Simulation summary

SCAN+rVV10 run on Mg2SnGeO6 (space group C2/m) finished: cell volume V = 197.8 Å³, number of atoms in the cell = 20, volume per atom = 9.888 Å³
PBE run on LuSI (space group Pmmn) finished: cell volume V (Z = 2) = 221.9 Å³
rev-vdW-DF2 run on Y5Sn3 (space group P63/mcm) finished: cell volume V (Z = 2) = 448.6 Å³, volume per atom = 28.04 Å³
HSE06 run on KLiB2O3F2 (space group R32) finished: cell volume V (hexagonal axes) = 306.4 Å³, number of atoms in the cell = 27
r2SCAN run on 2H delafossite AgAlO2 finished: cell volume V (8 atoms) = 88.08 Å³, volume per atom = 11.01 Å³
r2SCAN run on ZrFe2SiC (space group Cmcm) finished: cell volume V = 250.6 Å³, number of formula units Z = 4
r2SCAN run on CaAlGa3O7 (space group P1) finished: cell volume V = 317.8 Å³, number of atoms in the cell = 24
optB88-vdW run on Y2ScInN4 (space group Cmmm) finished: cell volume V = 218.7 Å³, number of formula units Z = 2, volume per atom = 13.67 Å³
r2SCAN run on VSn2 (space group Fddd) finished: cell volume V = 994.1 Å³, number of atoms in the cell = 48
r2SCAN+rVV10 run on Tl3OI (space group Pnma) finished: cell volume V (20 atoms) = 570.6 Å³
r2SCAN run on Ba2Ga2Se5 (space group C2/c) finished: cell volume V = 2155 Å³, number of formula units Z = 8
MS-B86bl run on TiNbWN3 (space group P-6) finished: cell volume V (6 atoms) = 61.23 Å³, volume per atom = 10.21 Å³
HSE12 run on Al4GaPAs4 (space group R3m) finished: cell volume V (hexagonal axes) = 669.6 Å³, number of atoms in the cell = 30
r2SCAN run on MnSn2 (space group I4/mcm) finished: cell volume V (Z = 4) = 252.8 Å³
HSE06 run on CsFe2O4 (space group P1) finished: cell volume V = 137.5 Å³, number of atoms in the cell = 7
HSE06 run on LiAgS (space group F-43m) finished: cell volume V (12 atoms) = 214.9 Å³
MACE-MPA-0+D3(BJ) (machine-learned potential) run on Bi2LaInO6 (space group R3) finished: cell volume V (hexagonal axes, 30 atoms) = 474.7 Å³
PET-OMAD-S (machine-learned potential) run on ZnAl4HfN6 (space group Cm) finished: cell volume V (Z = 2) = 271.4 Å³, volume per atom = 11.31 Å³
PBEsol run on Ti3MoGa2 (space group P-3m1) finished: cell volume V = 91.20 Å³, number of atoms in the cell = 6
SevenNet-0 (machine-learned potential) run on Pd3GeSe5 (space group R3) finished: cell volume V (hexagonal axes, Z = 3) = 547.4 Å³
r2SCAN+rVV10 run on SrAg2Si2 (space group I4/mmm) finished: cell volume V = 199.4 Å³, number of formula units Z = 2, volume per atom = 19.94 Å³
HSE06+D3 run on PtTe (space group R-3m) finished: cell volume V (hexagonal axes, 12 atoms) = 256.1 Å³
PBEsol run on RbCdIrBr6 (space group P312) finished: cell volume V = 305.9 Å³, number of formula units Z = 1, volume per atom = 33.99 Å³
HSE06 run on Mo3WTi2C6 (space group P-3m1) finished: cell volume V = 120.6 Å³, number of atoms in the cell = 12, volume per atom = 10.05 Å³